KIrPtGe2 in I-4m2 by r²SCAN -> interband ε2 (3 eV) 12, interband ε2 (5 eV) 5.3
orthorhombic La5RuGe2 in No. 55 by r²SCAN -> interband ε2 (3 eV) 16, interband ε2 (5 eV) 10
tetragonal IrZn3 in No. 139 by r²SCAN -> interband ε2 (0.5 eV) 72, interband ε2 (0.75 eV) 41, interband ε2 (1 eV) 24, interband ε2 (1.25 eV) 16, interband ε2 (1.5 eV) 19, interband ε2 (2 eV) 14
orthorhombic Ca5Pt2Ag2 in No. 64 by r²SCAN -> interband ε2 (3 eV) 6.1, interband ε2 (5 eV) 3.6
tetragonal Mg2Rh5GeSi2 in No. 127 by r²SCAN -> interband ε2 (3 eV) 12, interband ε2 (5 eV) 8.3
monoclinic Tb2RuGe2 in No. 12 by r²SCAN -> interband ε2 (0.5 eV) 30, interband ε2 (0.75 eV) 33, interband ε2 (1 eV) 26, interband ε2 (1.25 eV) 22, interband ε2 (1.5 eV) 20, interband ε2 (2 eV) 16
tetragonal Sr2Ir4GaSi3 in No. 115 by r²SCAN -> interband ε2 (0.5 eV) 54, interband ε2 (0.75 eV) 41, interband ε2 (1 eV) 36, interband ε2 (1.25 eV) 30, interband ε2 (1.5 eV) 21, interband ε2 (2 eV) 16
rhombohedral MgAg3Au2 in No. 155 by r²SCAN -> interband ε2 (3 eV) 2.8, interband ε2 (5 eV) 4.1
tetragonal Tl5Te3 in No. 140 by r²SCAN+rVV10 -> interband ε2 (3 eV) 23, interband ε2 (5 eV) 6.4
tetragonal Sr2PtAu3Al4 in No. 115 by r²SCAN -> interband ε2 (3 eV) 6.1, interband ε2 (5 eV) 5.3
trigonal TiMnPt2Ga2 in No. 164 by r²SCAN -> interband ε2 (0.5 eV) 53, interband ε2 (0.75 eV) 37, interband ε2 (1 eV) 37, interband ε2 (1.25 eV) 25, interband ε2 (1.5 eV) 17, interband ε2 (2 eV) 17
rhombohedral Ba3Mg7Zn2 in No. 166 by r²SCAN -> interband ε2 (0.5 eV) 97, interband ε2 (0.75 eV) 52, interband ε2 (1 eV) 36, interband ε2 (1.25 eV) 24, interband ε2 (1.5 eV) 19, interband ε2 (2 eV) 13
trigonal Hg3PF6 in No. 162 by r²SCAN -> interband ε2 (3 eV) 0.24, interband ε2 (5 eV) 0.34
Y3Nb2Al9 in Immm by r²SCAN -> interband ε2 (3 eV) 14, interband ε2 (5 eV) 9.8
cubic NiCo2Se4 in No. 227 by r²SCAN -> interband ε2 (3 eV) 12, interband ε2 (5 eV) 5.0
tetragonal Ca3HfPd4 in No. 123 by r²SCAN -> interband ε2 (0.5 eV) 41, interband ε2 (0.75 eV) 76, interband ε2 (1 eV) 56, interband ε2 (1.25 eV) 28, interband ε2 (1.5 eV) 15, interband ε2 (2 eV) 7.9
hexagonal YRhAg in No. 194 by r²SCAN -> interband ε2 (0.5 eV) 44, interband ε2 (0.75 eV) 34, interband ε2 (1 eV) 17, interband ε2 (1.25 eV) 16, interband ε2 (1.5 eV) 17, interband ε2 (2 eV) 22
CaRh4B4 in P42/n by r²SCAN -> interband ε2 (3 eV) 14, interband ε2 (5 eV) 8.0
PtZn2 in Pnma by r²SCAN -> interband ε2 (0.5 eV) 40, interband ε2 (0.75 eV) 53, interband ε2 (1 eV) 40, interband ε2 (1.25 eV) 30, interband ε2 (1.5 eV) 31, interband ε2 (2 eV) 15
BaPt4Zn6 in P-6m2 by r²SCAN -> interband ε2 (3 eV) 10, interband ε2 (5 eV) 4.5
tetragonal YRhSi3 in No. 107 by r²SCAN -> interband ε2 (3 eV) 17, interband ε2 (5 eV) 8.6
AuSe2 in P21/m by r²SCAN -> interband ε2 (3 eV) 12, interband ε2 (5 eV) 7.7
orthorhombic Ba2MgAu in No. 38 by r²SCAN -> interband ε2 (3 eV) 5.3, interband ε2 (5 eV) 5.2
orthorhombic RuZnP in No. 62 by r²SCAN -> interband ε2 (0.5 eV) 30, interband ε2 (0.75 eV) 14, interband ε2 (1 eV) 11, interband ε2 (1.25 eV) 14, interband ε2 (1.5 eV) 19, interband ε2 (2 eV) 16
tetragonal MgZn2Al2 in No. 139 by r²SCAN -> interband ε2 (3 eV) 17, interband ε2 (5 eV) 2.5
tetragonal BaRh2Zn2 in No. 139 by r²SCAN -> interband ε2 (0.5 eV) 24, interband ε2 (0.75 eV) 28, interband ε2 (1 eV) 32, interband ε2 (1.25 eV) 24, interband ε2 (1.5 eV) 15, interband ε2 (2 eV) 17
tetragonal BaCu4Al8 in No. 139 by r²SCAN -> interband ε2 (3 eV) 17, interband ε2 (5 eV) 5.9
CaCu6Ga4 in P-6m2 by r²SCAN -> interband ε2 (3 eV) 7.8, interband ε2 (5 eV) 6.7
tetragonal MgHfIn2 in No. 123 by r²SCAN -> interband ε2 (3 eV) 23, interband ε2 (5 eV) 6.1
monoclinic Li6Mg3Tl in No. 11 by r²SCAN -> interband ε2 (3 eV) 3.8, interband ε2 (5 eV) 1.4
Sr2Cu3Zn in Fmmm by r²SCAN -> interband ε2 (3 eV) 6.3, interband ε2 (5 eV) 2.2
Ag4Au5Sn in P4/mmm by r²SCAN -> interband ε2 (3 eV) 6.7, interband ε2 (5 eV) 4.2